Computed values

Compound, Symmetry, Theory, Result
pseudolyonsite (V2Cu3O8), -, DFT (r2SCAN), vibrational free energy (50 K) 70 meV/atom; vibrational free energy (100 K) 69 meV/atom; vibrational free energy (200 K) 60 meV/atom; vibrational free energy (298 K) 43 meV/atom; vibrational free energy (600 K) -43 meV/atom; vibrational free energy (1000 K) -211 meV/atom
Mg7S2Se2Te3, R3m, DFT (r2SCAN), volume 28.1 Å³ per atom